Computed values

Crystal; Space group; Functional; Absorption of a small sphere in water (400 to 700 nm) [μm²/μm³]; Absorption of a small sphere in water (700 to 1350 nm) [μm²/μm³]
CaMg3Cu2; P6/mmm; DFT (r2SCAN); 26; 2.6
LaNi2Ga2; P4/nmm; DFT (r2SCAN); 21; 5.6
Sc4Au5In; P4/mmm; DFT (r2SCAN); 23; 5.8
Y8Pt3AsTe4; R-3m; r2SCAN+rVV10; 9.1; 15